compound, symmetry, case, theory, result
ZrPd3Cd2, P-3m1, -, r2SCAN meta-GGA, B_0 132 GPa
Mg3Y2As4, P-43m, "+1.5% biaxial strain in the (001) plane, other dimensions held", DFT (PBE), "wavenumber of the lowest-lying optical phonon at the Brillouin zone centre (negative if imaginary) 74.65 cm-1; relative permittivity ε_r (electronic contribution, averaged over directions) 8.178; isotropically averaged refractive index n(λ → ∞) 2.860"